Within HSE06 + SOC, CdGa4As4Se in R3m, no. 160 is found to have an intrinsic a-axis thermopower at 600 K of -628 μV K⁻¹, an intrinsic a-axis thermopower at 900 K of -443 μV K⁻¹, a thermoelectric power of the undoped crystal parallel to the c axis at 600 K of -862 μV K⁻¹ and a thermoelectric power of the undoped crystal parallel to the c axis at 900 K of -560 μV K⁻¹.

Within r²SCAN + SOC, ordered CdTe0.8S0.2 in R3m, no. 160 (remark: The undoped crystal's own electrons and holes change the coefficient by 10 μV/K or more up to 10¹⁸ per cm³ at 600 K and up to 10¹⁹ at 900 K, and the second set's often at heavier doping and lower temperature too. Those values hang on the gap, and on giving electrons and holes the same relaxation time. r2SCAN usually makes a gap too narrow. HSE06 gives these bands a gap of 0.84 eV) is found to have a thermopower S (undoped, T = 300 K) of -381 μV K⁻¹, a thermopower S (undoped, T = 600 K) of -238 μV K⁻¹ and a thermopower S (undoped, T = 900 K) of -181 μV K⁻¹.

Within r²SCAN + SOC, Ca2AuN in Cmcm, no. 63 (remark: The undoped crystal's own electrons and holes change the coefficient by 10 μV/K or more up to 10²⁰ per cm³ at 300 K, up to 10²⁰ at 600 K and up to 10²¹ at 900 K, and the second set's often at heavier doping and lower temperature too. Those values, of which some even have their sign reversed, hang on the overlap, and on giving electrons and holes the same relaxation time. r2SCAN can close a real gap. HSE06 gives these bands no gap) is found to have a thermopower S (undoped, T = 300 K) of 23 μV K⁻¹, a thermopower S (undoped, T = 600 K) of 2 μV K⁻¹ and a thermopower S (undoped, T = 900 K) of -16 μV K⁻¹.

silver tetrachloropalladate in Cmce, no. 64 was studied in r²SCAN + SOC (remark: The undoped crystal's own electrons and holes change the coefficient by 10 μV/K or more up to 10¹⁸ per cm³ at 900 K, and the second set's often at heavier doping and lower temperature too. Those values hang on the gap, and on giving electrons and holes the same relaxation time. r2SCAN usually makes a gap too narrow. HSE06 gives these bands a gap of 2.32 eV), where its thermopower S (undoped, T = 600 K) equals 742 μV K⁻¹ and its thermopower S (undoped, T = 900 K) equals 585 μV K⁻¹.

Within r²SCAN + SOC, wurtzite-stannite Ag2HgSnSe4 (remark: The undoped crystal's own electrons and holes change the coefficient by 10 μV/K or more up to 10¹⁹ per cm³ at 300 K, up to 10²⁰ at 600 K and up to 10²⁰ at 900 K, and the second set's often at heavier doping and lower temperature too. Those values, of which some even have their sign reversed, hang on the gap, and on giving electrons and holes the same relaxation time. r2SCAN usually makes a gap too narrow. HSE06 gives these bands a gap of 0.41 eV) is found to have a thermoelectric power of the undoped crystal parallel to the c axis at 300 K of -89 μV K⁻¹, a thermoelectric power of the undoped crystal parallel to the c axis at 600 K of -86 μV K⁻¹ and a thermoelectric power of the undoped crystal parallel to the c axis at 900 K of -81 μV K⁻¹.

CuAu-ordered copper indium telluride was studied in HSE06 + SOC, where its intrinsic a-axis thermopower at 300 K equals -615 μV K⁻¹, its intrinsic a-axis thermopower at 600 K equals -326 μV K⁻¹, its intrinsic a-axis thermopower at 900 K equals -228 μV K⁻¹, its thermoelectric power of the undoped crystal parallel to the c axis at 300 K equals -600 μV K⁻¹, its thermoelectric power of the undoped crystal parallel to the c axis at 600 K equals -294 μV K⁻¹ and its thermoelectric power of the undoped crystal parallel to the c axis at 900 K equals -197 μV K⁻¹.

HgCd2Te3 in Cc, no. 9 was studied in HSE06 + SOC, where its undoped thermopower at 600 K with ∇T along the direction of best electrical conduction equals -441 μV K⁻¹, its undoped thermopower at 900 K with ∇T along the direction of best electrical conduction equals -287 μV K⁻¹, its Seebeck coeff. (intrinsic, 2nd most conductive direction, 600 K) equals -438 μV K⁻¹, its Seebeck coeff. (intrinsic, 2nd most conductive direction, 900 K) equals -284 μV K⁻¹, its Seebeck coefficient S of the undoped material at 600 K along the principal axis of lowest conductivity equals -436 μV K⁻¹ and its Seebeck coefficient S of the undoped material at 900 K along the principal axis of lowest conductivity equals -283 μV K⁻¹.

monoclinic GeAs in C2/m was studied in HSE06 + SOC, where its thermopower S (undoped, T = 600 K) equals -171 μV K⁻¹ and its thermopower S (undoped, T = 900 K) equals -107 μV K⁻¹.

Within HSE06 + SOC, Zn(NH3)2Se4 in P21, no. 4 is found to have an undoped thermopower at 900 K with ∇T along the direction of best electrical conduction of -1036 μV K⁻¹, a Seebeck coeff. (intrinsic, 2nd most conductive direction, 900 K) of -478 μV K⁻¹ and a Seebeck coefficient S of the undoped material at 900 K along the principal axis of lowest conductivity of 789 μV K⁻¹.

NaNbO2 in P63/mmc, no. 194 was studied in r²SCAN + SOC, where its intrinsic a-axis thermopower at 900 K equals 452 μV K⁻¹.

chalcopyrite ZnSnP2 in I-42d was studied in HSE06 + SOC, where its thermopower S (undoped, T = 900 K) equals -351 μV K⁻¹.

Ag2GaAlTe4 in I-4, no. 82 was studied in HSE06 + SOC, where its intrinsic a-axis thermopower at 900 K equals -409 μV K⁻¹ and its thermoelectric power of the undoped crystal parallel to the c axis at 900 K equals -349 μV K⁻¹.

Cd5OS4 in I-4m2, no. 119 was studied in r²SCAN + SOC (remark: The undoped crystal's own electrons and holes change the coefficient by 10 μV/K or more up to 10¹⁸ per cm³ at 900 K, and the second set's often at heavier doping and lower temperature too. Those values hang on the gap, and on giving electrons and holes the same relaxation time. r2SCAN usually makes a gap too narrow), where its intrinsic a-axis thermopower at 900 K equals -475 μV K⁻¹ and its thermoelectric power of the undoped crystal parallel to the c axis at 900 K equals -601 μV K⁻¹.

Ga3AsTeSe2 in Cm, no. 8 was studied in r²SCAN + SOC (remark: The undoped crystal's own electrons and holes change the coefficient by 10 μV/K or more up to 10¹⁸ per cm³ at 600 K and up to 10¹⁹ at 900 K, and the second set's often at heavier doping and lower temperature too. Those values, of which some even have their sign reversed, hang on the gap, and on giving electrons and holes the same relaxation time. r2SCAN usually makes a gap too narrow. HSE06 gives these bands a gap of 0.85 eV), where its Seebeck coefficient S of the undoped material at 300 K along the principal axis of lowest conductivity equals -698 μV K⁻¹, its Seebeck coefficient S of the undoped material at 600 K along the principal axis of lowest conductivity equals -385 μV K⁻¹ and its Seebeck coefficient S of the undoped material at 900 K along the principal axis of lowest conductivity equals -280 μV K⁻¹.

Bi2Sb2S3 in R-3m, no. 166 was studied in r²SCAN + SOC (remark: The undoped crystal's own electrons and holes change the coefficient by 10 μV/K or more up to 10¹⁸ per cm³ at 300 K, up to 10²⁰ at 600 K and up to 10²⁰ at 900 K, and the second set's often at heavier doping and lower temperature too. Those values, of which some even have their sign reversed, hang on the gap, and on giving electrons and holes the same relaxation time. r2SCAN usually makes a gap too narrow. HSE06 gives these bands a gap of 0.20 eV), where its thermopower S (undoped, T = 300 K) equals -12 μV K⁻¹, its thermopower S (undoped, T = 600 K) equals -23 μV K⁻¹ and its thermopower S (undoped, T = 900 K) equals -38 μV K⁻¹.

Within r²SCAN + SOC, Ag2CdSnSe3S in Cm, no. 8 (remark: The undoped crystal's own electrons and holes change the coefficient by 10 μV/K or more up to 10¹⁹ per cm³ at 600 K and up to 10²⁰ at 900 K, and the second set's often at heavier doping and lower temperature too. Those values, of which some even have their sign reversed, hang on the gap, and on giving electrons and holes the same relaxation time. r2SCAN usually makes a gap too narrow. HSE06 gives these bands a gap of 0.81 eV) is found to have an undoped thermopower at 300 K with ∇T along the direction of best electrical conduction of -216 μV K⁻¹, an undoped thermopower at 600 K with ∇T along the direction of best electrical conduction of -112 μV K⁻¹, an undoped thermopower at 900 K with ∇T along the direction of best electrical conduction of -69 μV K⁻¹, a Seebeck coeff. (intrinsic, 2nd most conductive direction, 300 K) of -439 μV K⁻¹, a Seebeck coeff. (intrinsic, 2nd most conductive direction, 600 K) of -216 μV K⁻¹ and a Seebeck coeff. (intrinsic, 2nd most conductive direction, 900 K) of -146 μV K⁻¹.